Calculations on Co2Dy3Si2 [Pbcm, #57] with PBE yield a unit cell volume (28 atoms) of 526.7 Å³.
Calculations on Zn4S3O [P-43m, #215] with PBE yield a unit cell volume (Z = 1) of 143.5 Å³.
Calculations on GaInNSb [P3m1, #156] with PBEsol yield a unit cell volume (Z = 1) of 85.67 Å³.
With LDA, we obtain for MgPb3S4 [R-3m, #166] a unit cell volume (hexagonal axes) of 561.3 Å³, a number of atoms in the cell of 24 and a volume per atom of 23.39 Å³.
Calculations on Al4AuAg3 [I4mm, #107] with EAM (force field) yield a unit cell volume of 278.4 Å³, a number of atoms in the cell of 16 and a volume per atom of 17.40 Å³.
Calculations on ZnPb4SSe4 [R3m, #160] with MACE-MPA-0 (machine-learned potential) yield a unit cell volume (hexagonal axes, Z = 3) of 1053 Å³.
Calculations on Cd4SSeTe2 [P-4m2, #115] with Stillinger-Weber (force field) yield a unit cell volume of 239.5 Å³ and a number of formula units Z of 1.
With HSE06, we obtain for WNi3 [I4/mmm] a unit cell volume (8 atoms) of 91.92 Å³ and a volume per atom of 11.49 Å³.